1. Na5Er4Si4O16F (I-4): r2SCAN rms displacement along one axis at 0 K (Na) 0.068 Å, rms displacement along one axis at 0 K (Er) 0.030 Å, rms displacement along one axis at 0 K (Si) 0.040 Å, rms displacement along one axis at 0 K (O) 0.057 Å, rms displacement along one axis at 0 K (F) 0.062 Å
2. Mn2PdO6 (P-31m): r²SCAN+U+rVV10 rms displacement along one axis at 0 K (Mn) 0.036 Å, rms displacement along one axis at 0 K (Pd) 0.030 Å, rms displacement along one axis at 0 K (O) 0.051 Å
3. Fe5Co3 (Im-3m): r2SCAN rms displacement along one axis at 0 K (Fe) 0.037 Å, rms displacement along one axis at 0 K (Co) 0.037 Å
4. Sr3SmRhO6 (R-3c): r2SCAN rms displacement along one axis at 0 K (Sr) 0.039 Å, rms displacement along one axis at 0 K (Sm) 0.030 Å, rms displacement along one axis at 0 K (Rh) 0.030 Å, rms displacement along one axis at 0 K (O) 0.057 Å
5. NdZnSbO (P4/nmm): r2SCAN rms displacement along one axis at 0 K (Nd) 0.034 Å, rms displacement along one axis at 0 K (Zn) 0.052 Å, rms displacement along one axis at 0 K (Sb) 0.041 Å, rms displacement along one axis at 0 K (O) 0.056 Å
6. Cr3IrN (Pm-3m): r2SCAN rms displacement along one axis at 0 K (Cr) 0.042 Å, rms displacement along one axis at 0 K (Ir) 0.029 Å, rms displacement along one axis at 0 K (N) 0.048 Å
7. LiInS2 (Pna21): r2SCAN rms displacement along one axis at 0 K (Li) 0.093 Å, rms displacement along one axis at 0 K (In) 0.042 Å, rms displacement along one axis at 0 K (S) 0.055 Å
8. Ca6MoO8 (I4/mmm): r²SCAN+U rms displacement along one axis at 0 K (Ca) 0.045 Å, rms displacement along one axis at 0 K (Mo) 0.031 Å, rms displacement along one axis at 0 K (O) 0.055 Å
9. MgAlF5·2H2O (Imma): r2SCAN rms displacement along one axis at 0 K (Mg) 0.052 Å, rms displacement along one axis at 0 K (Al) 0.044 Å, rms displacement along one axis at 0 K (O) 0.074 Å, rms displacement along one axis at 0 K (H) 0.152 Å, rms displacement along one axis at 0 K (F) 0.060 Å
10. PrVO4 (I41/amd): r2SCAN rms displacement along one axis at 0 K (Pr) 0.032 Å, rms displacement along one axis at 0 K (V) 0.037 Å, rms displacement along one axis at 0 K (O) 0.062 Å
11. TaRu3 (I4/mmm): r2SCAN rms displacement along one axis at 0 K (Ta) 0.030 Å, rms displacement along one axis at 0 K (Ru) 0.033 Å
12. InAl2P3 (Cc): r2SCAN rms displacement along one axis at 0 K (In) 0.040 Å, rms displacement along one axis at 0 K (Al) 0.051 Å, rms displacement along one axis at 0 K (P) 0.048 Å
13. TaAs2 (C2/m): r2SCAN rms displacement along one axis at 0 K (Ta) 0.026 Å, rms displacement along one axis at 0 K (As) 0.036 Å
14. Sr4RuO6 (R-3c): r2SCAN rms displacement along one axis at 0 K (Sr) 0.039 Å, rms displacement along one axis at 0 K (Ru) 0.030 Å, rms displacement along one axis at 0 K (O) 0.058 Å
15. Ba2WS5 (I4mm): r²SCAN+rVV10 rms displacement along one axis at 0 K (Ba) 0.043 Å, rms displacement along one axis at 0 K (W) 0.035 Å, rms displacement along one axis at 0 K (S) 0.057 Å
16. PbSeO3 (P21/m): r²SCAN+rVV10 rms displacement along one axis at 0 K (Pb) 0.039 Å, rms displacement along one axis at 0 K (Se) 0.041 Å, rms displacement along one axis at 0 K (O) 0.069 Å
17. Sr2TiIrO6 (C2/m): r2SCAN rms displacement along one axis at 0 K (Sr) 0.041 Å, rms displacement along one axis at 0 K (Ti) 0.038 Å, rms displacement along one axis at 0 K (Ir) 0.024 Å, rms displacement along one axis at 0 K (O) 0.059 Å
18. BaGeOF4 (Pbcm): r2SCAN rms displacement along one axis at 0 K (Ba) 0.038 Å, rms displacement along one axis at 0 K (Ge) 0.035 Å, rms displacement along one axis at 0 K (O) 0.055 Å, rms displacement along one axis at 0 K (F) 0.063 Å
19. RbCu3Se2 (P-3m1): r²SCAN+rVV10 rms displacement along one axis at 0 K (Rb) 0.057 Å, rms displacement along one axis at 0 K (Cu) 0.056 Å, rms displacement along one axis at 0 K (Se) 0.049 Å
20. Mn2IrS4 (P4122): r2SCAN rms displacement along one axis at 0 K (Mn) 0.046 Å, rms displacement along one axis at 0 K (Ir) 0.029 Å, rms displacement along one axis at 0 K (S) 0.048 Å
21. Tm(OH)2Cl (Pnma): r²SCAN+rVV10 rms displacement along one axis at 0 K (Tm) 0.032 Å, rms displacement along one axis at 0 K (O) 0.056 Å, rms displacement along one axis at 0 K (H) 0.137 Å, rms displacement along one axis at 0 K (Cl) 0.055 Å
22. Cs2AgI3 (Pnma): r²SCAN+rVV10 rms displacement along one axis at 0 K (Cs) 0.053 Å, rms displacement along one axis at 0 K (Ag) 0.057 Å, rms displacement along one axis at 0 K (I) 0.052 Å
23. In4As3P (Pmm2): r²SCAN+rVV10 rms displacement along one axis at 0 K (In) 0.042 Å, rms displacement along one axis at 0 K (As) 0.042 Å, rms displacement along one axis at 0 K (P) 0.050 Å
24. Ba2FeSbO6 (Fm-3m): r²SCAN+U rms displacement along one axis at 0 K (Ba) 0.034 Å, rms displacement along one axis at 0 K (Fe) 0.039 Å, rms displacement along one axis at 0 K (Sb) 0.027 Å, rms displacement along one axis at 0 K (O) 0.057 Å